DFT results

PET-OMAD-S+D3(BJ) (machine-learned potential) predicts that AlSBr (R3m) has a unit cell volume (hexagonal axes, Z = 3) of 208.9 Å³ and a volume per atom of 23.21 Å³. r²SCAN gives Ga4AlP5 (gallium aluminum phosphide) (R3m) a unit cell volume (hexagonal axes) of 609.5 Å³, a number of formula units Z of 3 and a volume per atom of 20.32 Å³. PET-OMAD-S (machine-learned potential) predicts that ordered Hf0.5Zr0.5C (P4/mmm) has a unit cell volume (4 atoms) of 49.95 Å³ and a volume per atom of 12.49 Å³. r²SCAN predicts that ErPt2Si2 (erbium platinum silicide) (I4/mmm) has a unit cell volume (10 atoms) of 168.6 Å³ and a volume per atom of 16.86 Å³.